First-principles data

| Compound | Symmetry | Functional | Result |
|---|---|---|---|
| SrBiI | #11 | r2SCAN+rVV10 | cell volume 211.6 Å³; number of atoms in the cell 6; volume per atom 35.27 Å³ |
| Na2PbTeO6 | R-3 | r²SCAN | cell volume (hexagonal axes, 30 atoms) 369.9 Å³ |
| Rb2ScInF6 (rubidium scandium indium fluoride) | Fm-3m | r²SCAN | cell volume (Z = 4) 772.0 Å³ |
| RbGeCl$_{3}$ | #63 | PBEsol | cell volume 532.1 Å³; number of atoms in the cell 20 |
| MnS$_{2}$ | #166 | r2SCAN+rVV10 | cell volume (hexagonal axes, 9 atoms) 167.7 Å³ |
| CdNb$_{2}$O$_{6}$ | #38 | HSE06 | cell volume 352.4 Å³; number of atoms in the cell 18 |
| Mg$_{3}$TeO$_{6}$ | #148 | r²SCAN | cell volume (hexagonal axes, Z = 6) 661.2 Å³; volume per atom 11.02 Å³ |
| NiSbTe | P3m1 | optB88-vdW | cell volume 71.15 Å³; number of atoms in the cell 3 |
| Na$_{2}$FeN$_{2}$ | #72 | PBEsol | cell volume (20 atoms) 249.2 Å³ |
| CaZn$_{2}$WO$_{6}$ | #146 | PET-OMAD-S (machine-learned potential) | cell volume (hexagonal axes, Z = 3) 354.9 Å³ |
| LiBaInSb$_{2}$ | #119 | r²SCAN | cell volume 303.1 Å³; number of formula units Z 2 |
| InGeTe | #166 | optB86b-vdW | cell volume (hexagonal axes) 566.3 Å³; number of atoms in the cell 18 |
| Li2CeYSe4 | C2/m | MACE-MPA-0 (machine-learned potential) | cell volume (16 atoms) 390.0 Å³ |
| AlGe$_{2}$TaO$_{6}$ | #225 | SevenNet-l3i5 (machine-learned potential) | cell volume 458.8 Å³; number of formula units Z 4; volume per atom 11.47 Å³ |
| AlB2-type NbB$_{2}$ | - | PET-OMAD-S (machine-learned potential) | cell volume (Z = 1) 27.33 Å³; volume per atom 9.111 Å³ |
| SnBr2 | C2/m | r2SCAN+rVV10 | cell volume (Z = 6) 561.7 Å³ |
| Co$_{4}$Pd$_{12}$S$_{7}$ | #217 | r²SCAN | cell volume (Z = 2) 695.5 Å³ |
| LiBiHgAl$_{2}$Te$_{3}$ | #25 | r2SCANh | cell volume (Z = 1) 253.8 Å³ |
| NaAgSe | P63/mmc | PBEsol | cell volume (6 atoms) 131.3 Å³; volume per atom 21.88 Å³ |
| CsLiZnTe2 | I-4m2 | PET-OMAD-S (machine-learned potential) | cell volume 299.6 Å³; number of atoms in the cell 10 |
| RhCu$_{2}$Al | #99 | PBEsol | cell volume 49.75 Å³; number of atoms in the cell 4 |
| CsVO$_{2}$S | #57 | PBE | cell volume 585.6 Å³; number of formula units Z 4 |
| CaIn$_{2}$Sb$_{2}$ | #194 | r2SCAN+rVV10 | cell volume 317.1 Å³; number of formula units Z 2 |
| SnGeO$_{2}$ | #129 | LDA | cell volume 119.2 Å³; number of formula units Z 2 |
| MoPoCl$_{2}$ | #12 | r2SCAN+U+rVV10 | cell volume (16 atoms) 435.4 Å³; volume per atom 27.21 Å³ |
| Zn$_{4}$FeScO$_{7}$ | #160 | r2SCAN+U | cell volume (hexagonal axes, 39 atoms) 453.6 Å³ |
| MgMn$_{2}$Pd$_{3}$ | #123 | r²SCAN | cell volume (Z = 13) 1190 Å³ |
| Cs$_{2}$SnCl$_{3}$Br | #107 | r²SCAN | cell volume 547.6 Å³; number of formula units Z 2 |
| KIn$_{2}$F$_{7}$ | #65 | PBEsol | cell volume (Z = 2) 273.0 Å³; volume per atom 13.65 Å³ |
| orthorhombic-I ZrO$_{2}$ | #61 | r²SCAN | cell volume (24 atoms) 271.2 Å³; volume per atom 11.30 Å³ |
| B2 NiAl | Pm-3m | r²SCAN | cell volume 23.44 Å³; number of formula units Z 1; volume per atom 11.72 Å³ |
| PoO$_{2}$ | #194 | r²SCAN | cell volume 384.8 Å³; number of formula units Z 4; volume per atom 32.07 Å³ |